Computed values

[r²SCAN+SOC] monoclinic SnN2S2 (space group C2/m, no. 12), electrons as charge carriers: peak relaxation-time-normalized power factor at 300 K = 21 ×10¹⁰ W/(m K² s), peak relaxation-time-normalized power factor at 600 K = 40 ×10¹⁰ W/(m K² s), peak relaxation-time-normalized power factor at 900 K = 58 ×10¹⁰ W/(m K² s)
[r²SCAN+SOC] trigonal Ag2BaSe2 (space group P-3m1, no. 164), p-type transport (remark: The undoped crystal's own electrons and holes change the coefficient by 10 μV/K or more up to 10¹⁸ per cm³ at 900 K, and the second set's often at heavier doping and lower temperature too. Those values hang on the gap, and on giving electrons and holes the same relaxation time. r2SCAN usually makes a gap too narrow. HSE06 gives these bands a gap of 1.50 eV): maximum power factor per unit relaxation time (PF/τ) for Seebeck magnitudes ≥ 100 μV/K at 300 K = 6.6 ×10¹⁰ W/(m K² s)
[r²SCAN+SOC] monoclinic SnBaS2 (space group P2_1/c, no. 14), p-type transport: peak relaxation-time-normalized power factor at 300 K = 8.4 ×10¹⁰ W/(m K² s), peak relaxation-time-normalized power factor at 600 K = 20 ×10¹⁰ W/(m K² s), peak relaxation-time-normalized power factor at 900 K = 26 ×10¹⁰ W/(m K² s)
[r²SCAN+SOC] monoclinic Ga4InAgTe8 (space group C2, no. 5), p-type transport (remark: The undoped crystal's own electrons and holes change the coefficient by 10 μV/K or more up to 10¹⁸ per cm³ at 600 K and up to 10¹⁹ at 900 K, and the second set's often at heavier doping and lower temperature too. Those values, of which some even have their sign reversed, hang on the gap, and on giving electrons and holes the same relaxation time. r2SCAN usually makes a gap too narrow. HSE06 gives these bands a gap of 0.75 eV): peak relaxation-time-normalized power factor at 300 K = 6.7 ×10¹⁰ W/(m K² s), peak relaxation-time-normalized power factor at 600 K = 17 ×10¹⁰ W/(m K² s), peak relaxation-time-normalized power factor at 900 K = 24 ×10¹⁰ W/(m K² s)
[HSE06] RbTmS2 (space group R-3m), electrons: peak relaxation-time-normalized power factor at 300 K = 12 ×10¹⁰ W/(m K² s), peak relaxation-time-normalized power factor at 600 K = 33 ×10¹⁰ W/(m K² s), peak relaxation-time-normalized power factor at 900 K = 60 ×10¹⁰ W/(m K² s)
[HSE06+SOC] orthorhombic SnAg2Te2Se (space group Cmc2_1, no. 36), p-type transport: peak relaxation-time-normalized power factor at 300 K = 6.7 ×10¹⁰ W/(m K² s), peak relaxation-time-normalized power factor at 600 K = 17 ×10¹⁰ W/(m K² s), peak relaxation-time-normalized power factor at 900 K = 25 ×10¹⁰ W/(m K² s)
[r²SCAN+SOC] monoclinic In3AsTe3 (space group Cm, no. 8), electrons as charge carriers (remark: The undoped crystal's own electrons and holes change the coefficient by 10 μV/K or more up to 10¹⁸ per cm³ at 300 K, up to 10¹⁹ at 600 K and up to 10¹⁹ at 900 K, and the second set's often at heavier doping and lower temperature too. Those values hang on the gap, and on giving electrons and holes the same relaxation time. r2SCAN usually makes a gap too narrow. HSE06 gives these bands a gap of 0.37 eV): maximum power factor per unit relaxation time (PF/τ) for Seebeck magnitudes ≥ 100 μV/K at 600 K = 2.7 ×10¹⁰ W/(m K² s)
[r²SCAN+SOC] BaAg2SnSe4 (space group I222), electrons (remark: The undoped crystal's own electrons and holes change the coefficient by 10 μV/K or more up to 10¹⁸ per cm³ at 600 K and up to 10¹⁹ at 900 K, and the second set's often at heavier doping and lower temperature too. Those values hang on the gap, and on giving electrons and holes the same relaxation time. r2SCAN usually makes a gap too narrow. HSE06 gives these bands a gap of 0.88 eV): peak relaxation-time-normalized power factor at 300 K = 8.0 ×10¹⁰ W/(m K² s), peak relaxation-time-normalized power factor at 600 K = 14 ×10¹⁰ W/(m K² s), peak relaxation-time-normalized power factor at 900 K = 20 ×10¹⁰ W/(m K² s)
[HSE06+SOC] tetragonal SnCuSeF (space group P4/nmm, no. 129), electrons as charge carriers: maximum power factor per unit relaxation time (PF/τ) for Seebeck magnitudes ≥ 100 μV/K at 300 K = 13 ×10¹⁰ W/(m K² s)
[r²SCAN+SOC] Sc2TiO5 (space group Cmc21), electrons: peak relaxation-time-normalized power factor at 300 K = 16 ×10¹⁰ W/(m K² s), peak relaxation-time-normalized power factor at 600 K = 26 ×10¹⁰ W/(m K² s), peak relaxation-time-normalized power factor at 900 K = 29 ×10¹⁰ W/(m K² s)
[r²SCAN+SOC] tetragonal Cu2CaO4 (space group I4_1/a, no. 88), electrons as charge carriers (remark: The undoped crystal's own electrons and holes change the coefficient by 10 μV/K or more up to 10¹⁹ per cm³ at 900 K, and the second set's often at heavier doping and lower temperature too. Those values hang on the gap, and on giving electrons and holes the same relaxation time. r2SCAN usually makes a gap too narrow): peak relaxation-time-normalized power factor at 300 K = 7.3 ×10¹⁰ W/(m K² s), peak relaxation-time-normalized power factor at 600 K = 16 ×10¹⁰ W/(m K² s), peak relaxation-time-normalized power factor at 900 K = 21 ×10¹⁰ W/(m K² s)
[r²SCAN+SOC] monoclinic Ag2B2SeS3 (space group C2, no. 5), electrons as charge carriers: maximum power factor per unit relaxation time (PF/τ) for Seebeck magnitudes ≥ 100 μV/K at 300 K = 2.6 ×10¹⁰ W/(m K² s), maximum power factor per unit relaxation time (PF/τ) for Seebeck magnitudes ≥ 100 μV/K at 600 K = 11 ×10¹⁰ W/(m K² s)
[HSE06+SOC] Sb2S3 (space group C2/m), holes: peak relaxation-time-normalized power factor at 300 K = 15 ×10¹⁰ W/(m K² s), peak relaxation-time-normalized power factor at 600 K = 29 ×10¹⁰ W/(m K² s), peak relaxation-time-normalized power factor at 900 K = 38 ×10¹⁰ W/(m K² s)
[HSE06+SOC] orthorhombic GeF2 (space group P2_12_12_1, no. 19), electrons as charge carriers: peak relaxation-time-normalized power factor at 300 K = 13 ×10¹⁰ W/(m K² s), peak relaxation-time-normalized power factor at 600 K = 38 ×10¹⁰ W/(m K² s), peak relaxation-time-normalized power factor at 900 K = 59 ×10¹⁰ W/(m K² s)
[r²SCAN+SOC] wurtzite-derived MgGeN2, electrons as charge carriers: peak relaxation-time-normalized power factor at 300 K = 2.1 ×10¹⁰ W/(m K² s), peak relaxation-time-normalized power factor at 600 K = 5.8 ×10¹⁰ W/(m K² s), peak relaxation-time-normalized power factor at 900 K = 10 ×10¹⁰ W/(m K² s)
[HSE06+SOC] Ba5Au2O8 (space group I4/mmm), electrons: peak relaxation-time-normalized power factor at 300 K = 3.3 ×10¹⁰ W/(m K² s), peak relaxation-time-normalized power factor at 600 K = 9.4 ×10¹⁰ W/(m K² s), peak relaxation-time-normalized power factor at 900 K = 16 ×10¹⁰ W/(m K² s)